First-principles data

As4Se5 in P21/m, No. 11 (6 GPa) was studied in r2SCAN+D3(BJ), where its first-shell As bond distance (max.) equals 2.467 Å and its volume strain ε_V equals -17.75 %.

Ag3NbSe2S2 in Cmm2, No. 35 was studied in r2SCAN with spin–orbit coupling, where its undoped Seebeck coefficient at 900 K equals 495 μV K⁻¹.

Within r2SCAN, Co2WGa in P4/mmm, No. 123 is found to have an enthalpy of formation of 0.0 eV per atom.

rhombohedral chromic iodide (for T = 600 K) was studied in r2SCAN+U+rVV10, where its median speed of the phonons responsible for heat conduction along the hardest heat-flow direction equals 1.0 km/s and its median τ_ph (heat carriers, lowest-κ direction) equals 12 ps.

K2LiGdCl6 in Fm-3m, No. 225 was studied in r2SCAN+rVV10, where its band center ε_3p − E_VBM of occupied Cl states equals -1.21 eV.

Within r2SCAN+rVV10, KSnSb in P63mc, No. 186 is found to have an enthalpy of formation of -0.4 eV per atom.

CaPdZn4 in F-43m, No. 216 was studied in r2SCAN, where its number of 4d electrons per palladium atom in filled states equals 9.6, its occupied Pd 4d band centre relative to E_F equals -3.12 eV, its number of 3d electrons per zinc atom in filled states equals 10 and its occupied Zn 3d band centre relative to E_F equals -7.96 eV.

BeMg3Te4 in P-43m, No. 215 was studied in r2SCAN+D3(BJ)-ATM, where its mean atomic volume equals 30 Å3/atom.

Within HSE06, SrGaB2S5O in P1, No. 1 is found to have a calculated band-gap energy of 0.0 eV.

Within r2SCAN+rVV10, PdSeS in P3m1, No. 156 is found to have a mean Bader charge on palladium atoms of 0.41 e, a mean Bader charge on selenium atoms of -0.04 e and a mean Bader charge on sulfur atoms of -0.37 e.

LaCoSeO6 in P312, No. 149 (for T = 600 K) was studied in r2SCAN+U, where its 50% quantile of the κ_L-weighted phonon frequency distribution equals 86 1/cm and its 90% quantile of the κ_L-weighted phonon frequency distribution equals 350 1/cm.

AlInGaAsP2 in C2221, No. 20 was studied in r2SCAN, where its CBM effective mass equals 0.16 m_e.

Zr3AuC2 in P63/mmc was studied in r2SCAN, where its mean Zr Bader volume equals 12.7 Å³, its mean Au Bader volume equals 26.5 Å³ and its mean C Bader volume equals 14.8 Å³.

Within r2SCAN, Sr2FeSbO6 in I4/m, No. 87 is found to have a Weiss temperature θ_W of -299 K.

A (110) slab of Ba3AuO4 in I4/mmm, No. 139 was studied in r2SCAN+rVV10 (remark: may be polar), where its surface energy γ equals 0.8 J/m^2.

Within r2SCAN, Sc3RuRh2Al3 in P-62m, No. 189 is found to have an enthalpy of formation of -0.8 eV per atom.

Within r2SCAN+rVV10, the (010) surface of SiTe2 in Ibam (ending in Te over Si, from the bulk band edges) is found to have a surface electron affinity (EA) of 4.9 eV.

Yb6Cu16Al7 in Fm-3m, No. 225 was studied in r2SCAN, where its magnetic moment per atom equals 0.0 μB/atom.

Within r2SCAN, SrCo2Ga9 in P6/mmm is found to have a number of 3d electrons per cobalt atom in filled states of 8.0, an occupied Co 3d band centre relative to E_F of -2.13 eV, a number of 4s electrons per gallium atom in filled states of 1.1, an occupied Ga 4s band centre relative to E_F of -6.54 eV, a number of 4p electrons per gallium atom in filled states of 2.2 and an occupied Ga 4p band centre relative to E_F of -4.00 eV.

Within r2SCAN, DyIrSi in Pnma, No. 62 is found to have a one-dimensional rms displacement of Dy atoms at 0 K of 0.032 Å, a one-dimensional rms displacement of Ir atoms at 0 K of 0.030 Å and a one-dimensional rms displacement of Si atoms at 0 K of 0.047 Å.

Within r2SCAN, Y3Ir7Ga2 in R-3m, No. 166 is found to have a plasma frequency of 2.10 eV, an RMS Fermi velocity of 2.29 ×10⁵ m/s, a product of resistivity and mean free path of 27.7 ×10⁻¹⁶ Ω m², a lowest free-carrier plasma energy of 2.04 eV, a ħω_p (max) of 2.12 eV and a product of resistivity and electron mean free path along the most favourable axis of 27.1 ×10⁻¹⁶ Ω m².

K2Sc2ZrS6 in C2/m, No. 12 was studied in r2SCAN+rVV10, where its mean K Bader volume equals 21.2 Å³, its mean Sc Bader volume equals 10.1 Å³, its mean Zr Bader volume equals 12.3 Å³ and its mean S Bader volume equals 31.3 Å³.

Within r2SCAN, CaPd2Ge2 in P4/nmm, No. 129 is found to have a CIE L* of 86, a CIELAB red-green coordinate a* of -3, a CIELAB b* (+ yellow, − blue) of 16 and a chroma in the CIE L*a*b* colour space of 16.

Within r2SCAN, CaAl2O(BO3)2 in R-3c, No. 167 (for T = 600 K) is found to have a phonon thermal conductivity (κ_ph) of 2.3 W m⁻¹ K⁻¹, a lattice thermal conductivity without isotope scattering of 2.3 W m⁻¹ K⁻¹, a κ_lat (grain size 100 nm) of 2.1 W m⁻¹ K⁻¹, a lattice thermal diffusivity of 0.85 mm²/s, a C_V of 2.65 MJ/(m³ K) and a heat-capacity-weighted anharmonic linewidth (% of frequency) of 5.4.

SrFeIrAs2 in I-4m2, No. 119 was studied in r2SCAN, where its volumetric mass density equals 8.10 g/cm³.

Within r2SCAN+rVV10, K2SnBr4 in P21212, No. 18 is found to have an E_above_hull of 11 meV per atom, a cohesion energy of 3.10 eV per atom, a volumetric mass density of 3.54 g/cm³ and a formation energy with SOC of -1.484 eV per atom.

Hf2Ti3Ir in P63/mmc, No. 194 was studied in r2SCAN, where its Hf 5d partial density of states at the Fermi level per eV per Hf atom equals 1.09, its Ti 3d partial density of states at the Fermi level per eV per Ti atom equals 1.34 and its Ir 5d partial density of states at the Fermi level per eV per Ir atom equals 0.096.

Within HSE06, Na2Sr3PaSe6 in C2/m, No. 12 is found to have a calculated band-gap energy of 2.3 eV.

the YB6 (111)/BaMg2As2 (0001) interface was studied in r2SCAN+rVV10, where its shortest film–substrate distance equals 2.30 Å and its interface dipole potential step ΔV equals 0.848 eV.

Within HSE06, Mg substituting for Zn (11-fold site) in LaPt4Zn6 in P-6m2 (1 in 18) (remark: doubtful: it includes the strain energy of another functional's geometry) is found to have a ΔE_sub of -0.4 eV.

Within r2SCAN, Y2PdAl8 in P4/mmm, No. 123 is found to have an Y 4d partial density of states at the Fermi level per eV per Y atom of 0.43, a Pd 4d partial density of states at the Fermi level per eV per Pd atom of 0.11 and an Al 3p partial density of states at the Fermi level per eV per Al atom of 0.19.

Within r2SCAN, Ge2SiO6 in C2/c, No. 15 is found to have a Froehlich coupling parameter of the electron polaron of 1.88, a polaron binding energy for electrons of 144 meV, a polaronic electron mass of 0.72 m_e, a hole polaron coupling constant (Froehlich alpha) of 6.48 and an average LO phonon energy of 75 meV.